Simulation summary

Formula; Space group; System; Method; Remark; Result
PbCd5Se6; R3, No. 146; -; AM05; -; energy of formation -0.5 eV/atom
olivine-type Ca2SiSe4; -; Si self-interstitial; r2SCAN+rVV10 with HSE06 band edges; -; "unpaired electrons (charge +4) 0.00; unpaired electrons (charge +2) 0.00; unpaired electrons (charge 0) 0.00; unpaired electrons (charge -1) 1; unpaired electrons (charge -2) 0.00"
YNaSSe; Cmmm, No. 65; -; MACE-MPA-0 (machine-learned potential); -; "shear modulus (Hill average) 31.44 GPa; Young's modulus (Hill average) 78.45 GPa; Poisson's ratio (Hill average) 0.248; longitudinal speed of sound in a polycrystal 4.965 km/s; transverse speed of sound in a polycrystal 2.875 km/s; elastic Debye temperature 327.9 K"
beryllium sulfide; P63mc, No. 186; at 600 K; r2SCAN meta-GGA; -; "cubic forces at classical thermal displacements percent of harmonic 21; four phonon percent of heat carrying phonons scattering 10; tunnelling percent of conductivity 4"
Rb2HfS4; Pbca, No. 61; -; r2SCAN+rVV10 shifted to the HSE06 gap; -; "onset of direct absorption at 1 per μm 3.12 eV; calculated onset above band gap 0.05 eV; onset of direct absorption at 10 per μm 3.27 eV; direct absorption at 589 nm 0.00 per μm; efficiency of an ideal solar cell 0.5 μm thick by direct absorption 3.2 %"
amorphous Sn12Ge22Te66 (at.%); -; -; r2SCAN with HSE06's shift; a learned potential made the glass; refractive index at 1550 nm 4.852
K2ThSi3O9; P63/m, No. 176; -; r2SCAN meta-GGA; -; "energy above hull 0.0 meV/atom; cohesive energy 6.26 eV/atom; density 3.80 g/cm³; formation energy with spin-orbit coupling -3.110 eV/atom"
Mg2RhGe2; C2/m; -; r2SCAN meta-GGA; metallic, and in good metals electrons carry most of the heat; "bulk over shear modulus 2.80; longitudinal sound speed 4.87 km/s; transverse sound speed 2.40 km/s; mean sound speed 2.69 km/s; Debye temperature 307 K; minimum lattice thermal conductivity 0.79 W/(m K)"
antipolar orthorhombic zirconium dioxide; -; -; r2SCAN meta-GGA; -; "mean on site force constant (Zr) 338 N/m; mean on site force constant (O) 211 N/m"
Mg3InSe4; P-43m, No. 215; -; r2SCAN+rVV10; -; "electrons per atom (filled shells, In 5s) 1.5; band centre from the Fermi level (filled shells, In 5s) -5.29 eV; electrons per atom (filled shells, In 5p) 1.4; electrons per atom (filled shells, Se 4p) 5.2; band centre from the Fermi level (filled shells, Se 4p) -4.34 eV"
LaCuSe2; P21/c, No. 14; interstitial H, in the growth that favours it most; r2SCAN with HSE06 band edges; -; formation energy with Fermi level in mid gap 1.54 eV
SrNiGe2; R-3m, No. 166; -; BEEF-vdW; -; "density of states within about 0.2 eV of the Fermi level 0.337 states/eV per atom; mean Fermi velocity 6.454 10⁵ m/s"
ordered BeGeAs0.5P1.5; C2, No. 5; at 300 K; r2SCAN meta-GGA; -; "lattice thermal conductivity 52 W/(m K); isotopically pure lattice thermal conductivity 58 W/(m K); lattice thermal conductivity in 100 nm grains 13 W/(m K); lattice thermal diffusivity 28 mm²/s; isochoric heat capacity 1.85 MJ/(m³ K); heat capacity weighted anharmonic linewidth percent of frequency 0.26"
PtCu5; C2/m, No. 12; -; SevenNet-0 (machine-learned potential); -; volume 13 Å³/atom
RuAsO4; I41md, No. 109; -; r2SCAN meta-GGA; -; "colour CIELAB (L*) 56; colour CIELAB (a*) 5; colour CIELAB (b*) 4; colour CIELAB (C*) 7"
LaZnAsO; R-3m, No. 166; -; r2SCAN meta-GGA; -; "electron density of states mass 0.54 m_e; effective density of conduction states at 300 K 1e+19 per cm³; distance to the next conduction band 0.01 eV; hole mass 0.55 m_e; hole density of states mass 1.4 m_e; effective density of valence states at 300 K 4.1e+19 per cm³"
ScNi; Cmcm; -; r2SCAN meta-GGA; -; calculated band gap 0.0 eV
yttrium oxytungstate; P212121, No. 19; at 600 K; r2SCAN meta-GGA; -; "cubic forces at classical thermal displacements percent of harmonic 20; four phonon percent of heat carrying phonons scattering 7; tunnelling percent of conductivity 34"
C6H14ClNO3Zn; P-1, No. 2; -; r2SCAN+rVV10 shifted to the HSE06 gap; -; "refractive index at long wavelengths 1.61; electronic permittivity 2.60; refractive index at 589 nm 1.63; birefringence at long wavelengths 0.046; birefringence at 589 nm 0.048; Abbe number 65"
TaCoPd2; Amm2, No. 38; -; r2SCAN meta-GGA; -; net moment 0.0 μB/atom
AmTiO3Cl; C2/m; -; HSE06 hybrid DFT; -; calculated band gap 2.9 eV
Ni2ScGeO6; P1, No. 1; -; HSE06 hybrid DFT; -; calculated band gap 2.2 eV
CaAg(SeO3)2; C2/c, No. 15; -; r2SCAN meta-GGA; -; "Neel temperature 6.9 K; mean field temperature 13 K; Curie Weiss temperature -3.5 K"
Sc8Cu2Al; C2/m, No. 12; -; r2SCAN meta-GGA; -; "field gradient Vzz (Cu) -2.61 ×10²¹ V/m²; field gradient's asymmetry (Cu) 0.67; quadrupole coupling size (Cu) 13.9 MHz; highest NQR line (Cu) 7.44 MHz; field gradient Vzz (Al) -0.51 ×10²¹ V/m²; field gradient's asymmetry (Al) 0.86"